1. Nb6RuPd (space group I4/mmm): r2SCAN width of the photon-energy range with hyperbolic dispersion 0.00 eV, average interband ε₂ between 800 and 2500 nm 74
2. Y6Bi3Sb2Se (space group C2/m): r2SCAN+rVV10 width of the photon-energy range with hyperbolic dispersion 0.00 eV, average interband ε₂ between 800 and 2500 nm 4.7
3. In2GaSn (space group P4/mmm): r2SCAN width of the photon-energy range with hyperbolic dispersion 0.00 eV, average interband ε₂ between 800 and 2500 nm 54
4. Y2MgIr3Ge4 (space group P-4m2): r2SCAN width of the photon-energy range with hyperbolic dispersion 0.00 eV, average interband ε₂ between 800 and 2500 nm 35